DFT results

GGA-PBEsol gives monoclinic BaTiAs2O8 [No. 12] a unit-cell volume of 353.9 Å³ and a number of atoms in the cell of 24.

r2SCANh predicts that CsAuCd [Imm2] has a volume of the conventional unit cell (12 atoms) of 396.6 Å³ and a volume per atom of 33.05 Å³.